DFT results

monoclinic Cs₃SnCl₆ [P2₁/c, monoclinic]; r2SCAN+rVV10; first-neighbor distance r(Sn–Cl): 2.61 Å; first-neighbor distance r(Cs–Cl): 3.30 Å